Within r2SCAN, Ca2NiPt2 [Immm] is found to have an energy width ΔE of the hyperbolic window of 0.00 eV and an interband ε2 averaged over 800–2500 nm of 29.
Sr2PtZn3Ga4 [P-4m2] was studied in r2SCAN, where its energy width ΔE of the hyperbolic window equals 0.00 eV and its interband ε2 averaged over 800–2500 nm equals 34.